Computed values

[DFT (r2SCAN)] orthorhombic SmPd2Ga in Pnma: mean Bader charge (Sm) = 1.59 e, mean Bader charge (Pd) = -0.86 e, mean Bader charge (Ga) = 0.13 e
[r²SCAN+rVV10] orthorhombic AgTeF5 in Pnma: mean Bader charge (Ag) = 0.85 e, mean Bader charge (Te) = 2.77 e, mean Bader charge (F) = -0.72 e
[DFT (r2SCAN)] monoclinic Sc3Hf2NbN6 in C2/m: mean Bader charge (Sc) = 1.79 e, mean Bader charge (Hf) = 2.19 e, mean Bader charge (Nb) = 1.78 e, mean Bader charge (N) = -1.92 e
[r²SCAN+rVV10] cubic Fr2KLaCl6 in Fm-3m: mean Bader charge (Fr) = 0.91 e, mean Bader charge (K) = 0.84 e, mean Bader charge (La) = 2.10 e, mean Bader charge (Cl) = -0.79 e
[DFT (r2SCAN)] tetragonal VFe6Rh in P4/mmm: mean Bader charge (V) = 0.85 e, mean Bader charge (Fe) = 0.00 e, mean Bader charge (Rh) = -0.84 e
[DFT (r2SCAN)] orthorhombic TiNbMo4 in Cmmm: mean Bader charge (Ti) = 1.19 e, mean Bader charge (Nb) = 0.48 e, mean Bader charge (Mo) = -0.42 e
[DFT (r2SCAN)] orthorhombic Pb5Zr2Ti3O15 (PZT 40/60) in Pmm2: mean Bader charge (Pb) = 1.41 e, mean Bader charge (Zr) = 2.64 e, mean Bader charge (Ti) = 2.29 e, mean Bader charge (O) = -1.28 e
[DFT (r2SCAN)] cubic NaInCr4S8 in F-43m: mean Bader charge (Na) = 0.83 e, mean Bader charge (In) = 1.35 e, mean Bader charge (Cr) = 1.42 e, mean Bader charge (S) = -0.98 e